DFT results

When orthorhombic IrPd (Pmmn) is calculated with DFT-r2SCAN, the states at the Fermi level per eV per atom of its element (Ir 5d) is 1.26 and the states at the Fermi level per eV per atom of its element (Pd 4d) is 0.85.
We ran DFT-r2SCAN on Pd2AuBi (P4/mmm) and found that its states at the Fermi level per eV per atom of its element (Pd 4d) is 0.25, its states at the Fermi level per eV per atom of its element (Au 5d) is 0.066, its states at the Fermi level per eV per atom of its element (Bi 6s) is 0.065 and its states at the Fermi level per eV per atom of its element (Bi 6p) is 0.33.
We ran r²SCAN+rVV10 on monoclinic ordered Ba0.5Sr2.5Bi2 (C2/m) and found that its states at the Fermi level per eV per atom of its element (Ba 5d) is 0.020, its states at the Fermi level per eV per atom of its element (Sr 4d) is 0.020, its states at the Fermi level per eV per atom of its element (Bi 6s) is 0.001 and its states at the Fermi level per eV per atom of its element (Bi 6p) is 0.036.
When hexagonal LaScGa4 (P6/mmm) is calculated with DFT-r2SCAN, the states at the Fermi level per eV per atom of its element (La 5d) is 0.73, the states at the Fermi level per eV per atom of its element (La 4f) is 0.14, the states at the Fermi level per eV per atom of its element (Sc 3d) is 1.01, the states at the Fermi level per eV per atom of its element (Ga 4s) is 0.045 and the states at the Fermi level per eV per atom of its element (Ga 4p) is 0.30.
When orthorhombic Pt2RhSb (Cmmm) is calculated with DFT-r2SCAN, the states at the Fermi level per eV per atom of its element (Pt 5d) is 0.25, the states at the Fermi level per eV per atom of its element (Rh 4d) is 0.53, the states at the Fermi level per eV per atom of its element (Sb 5s) is 0.034 and the states at the Fermi level per eV per atom of its element (Sb 5p) is 0.087.
When monoclinic Pd2ScF8 (C2/m) is calculated with DFT-r2SCAN, the states at the Fermi level per eV per atom of its element (Pd 4d) is 0.41, the states at the Fermi level per eV per atom of its element (Sc 3d) is 0.005 and the states at the Fermi level per eV per atom of its element (F 2p) is 0.032.
We ran DFT-r2SCAN on trigonal Hf2TiC3 (P-3m1) and found that its states at the Fermi level per eV per atom of its element (Hf 5d) is 0.078, its states at the Fermi level per eV per atom of its element (Ti 3d) is 0.13 and its states at the Fermi level per eV per atom of its element (C 2p) is 0.15.
We ran DFT-r2SCAN on ScMg4Ga5 (P4/mmm) and found that its states at the Fermi level per eV per atom of its element (Sc 3d) is 1.00, its states at the Fermi level per eV per atom of its element (Ga 4s) is 0.089 and its states at the Fermi level per eV per atom of its element (Ga 4p) is 0.36.
We ran DFT-r2SCAN on ScMgIn (P63/mmc) and found that its states at the Fermi level per eV per atom of its element (Sc 3d) is 1.30, its states at the Fermi level per eV per atom of its element (In 5s) is 0.007 and its states at the Fermi level per eV per atom of its element (In 5p) is 0.49.
When TiNiAl (P-62m) is calculated with DFT-r2SCAN, the states at the Fermi level per eV per atom of its element (Ti 3d) is 0.92, the states at the Fermi level per eV per atom of its element (Ni 3d) is 0.42 and the states at the Fermi level per eV per atom of its element (Al 3p) is 0.12.
When monoclinic Cu2InCl6 (C2/c) is calculated with r²SCAN+U+rVV10, the states at the Fermi level per eV per atom of its element (Cu 3d) is 0.29, the states at the Fermi level per eV per atom of its element (In 5s) is 0.001, the states at the Fermi level per eV per atom of its element (In 5p) is 0.001 and the states at the Fermi level per eV per atom of its element (Cl 3p) is 0.048.
We ran DFT-r2SCAN on triclinic LiAg2ZnCl6 (P1) and found that its states at the Fermi level per eV per atom of its element (Ag 4d) is 0.63, its states at the Fermi level per eV per atom of its element (Zn 3d) is 0.007 and its states at the Fermi level per eV per atom of its element (Cl 3p) is 0.30.
When orthorhombic Sr3Rh2Zn3 (Pnma) is calculated with DFT-r2SCAN, the states at the Fermi level per eV per atom of its element (Sr 4d) is 0.57, the states at the Fermi level per eV per atom of its element (Rh 4d) is 0.43 and the states at the Fermi level per eV per atom of its element (Zn 3d) is 0.010.
We ran DFT-r2SCAN on tetragonal La2Au4GaGe3 (P-4m2) and found that its states at the Fermi level per eV per atom of its element (La 5d) is 0.58, its states at the Fermi level per eV per atom of its element (La 4f) is 0.11, its states at the Fermi level per eV per atom of its element (Au 5d) is 0.11, its states at the Fermi level per eV per atom of its element (Ga 4s) is 0.098, its states at the Fermi level per eV per atom of its element (Ga 4p) is 0.30 and its states at the Fermi level per eV per atom of its element (Ge 4s) is 0.043.
When tetragonal lanthanum diarsenide (LaAs2) (I4_1/amd) is calculated with DFT-r2SCAN, the states at the Fermi level per eV per atom of its element (La 5d) is 0.24, the states at the Fermi level per eV per atom of its element (La 4f) is 0.081, the states at the Fermi level per eV per atom of its element (As 4s) is 0.024 and the states at the Fermi level per eV per atom of its element (As 4p) is 0.24.
We ran DFT-r2SCAN on In5Sb (Cmmm) and found that its states at the Fermi level per eV per atom of its element (In 5s) is 0.086, its states at the Fermi level per eV per atom of its element (In 5p) is 0.42, its states at the Fermi level per eV per atom of its element (Sb 5s) is 0.045 and its states at the Fermi level per eV per atom of its element (Sb 5p) is 0.42.
We ran r²SCAN+rVV10 on Ba3Pt2Zn2As4 (P-3m1) and found that its states at the Fermi level per eV per atom of its element (Ba 5d) is 0.26, its states at the Fermi level per eV per atom of its element (Pt 5d) is 0.81, its states at the Fermi level per eV per atom of its element (Zn 3d) is 0.003, its states at the Fermi level per eV per atom of its element (As 4s) is 0.015 and its states at the Fermi level per eV per atom of its element (As 4p) is 0.57.
We ran DFT-r2SCAN on hexagonal Zr5Si3N (P6_3/mcm) and found that its states at the Fermi level per eV per atom of its element (Zr 4d) is 0.54, its states at the Fermi level per eV per atom of its element (Si 3p) is 0.087 and its states at the Fermi level per eV per atom of its element (N 2p) is 0.066.
When monoclinic ScMg5 (C2/m) is calculated with DFT-r2SCAN, the states at the Fermi level per eV per atom of its element (Sc 3d) is 1.60.
We ran DFT-r2SCAN on cubic Mo3FePtN (P2_13) and found that its states at the Fermi level per eV per atom of its element (Mo 4d) is 0.70, its states at the Fermi level per eV per atom of its element (Fe 3d) is 0.73, its states at the Fermi level per eV per atom of its element (Pt 5d) is 0.30 and its states at the Fermi level per eV per atom of its element (N 2p) is 0.10.
We ran DFT-r2SCAN on La6Pd5Ag (Immm) and found that its states at the Fermi level per eV per atom of its element (La 5d) is 1.04, its states at the Fermi level per eV per atom of its element (La 4f) is 0.12, its states at the Fermi level per eV per atom of its element (Pd 4d) is 0.19 and its states at the Fermi level per eV per atom of its element (Ag 4d) is 0.075.
When monoclinic KCr2O4 (P2/m) is calculated with r²SCAN+U, the states at the Fermi level per eV per atom of its element (Cr 3d) is 0.81 and the states at the Fermi level per eV per atom of its element (O 2p) is 0.28.
We ran DFT-r2SCAN on tetragonal La5Ge2Bi (I4/mcm) and found that its states at the Fermi level per eV per atom of its element (La 5d) is 0.96, its states at the Fermi level per eV per atom of its element (La 4f) is 0.089, its states at the Fermi level per eV per atom of its element (Ge 4s) is 0.013, its states at the Fermi level per eV per atom of its element (Ge 4p) is 0.20, its states at the Fermi level per eV per atom of its element (Bi 6s) is 0.008 and its states at the Fermi level per eV per atom of its element (Bi 6p) is 0.083.
We ran DFT-r2SCAN on Ta3Ru (Immm) and found that its states at the Fermi level per eV per atom of its element (Ta 5d) is 0.44 and its states at the Fermi level per eV per atom of its element (Ru 4d) is 0.23.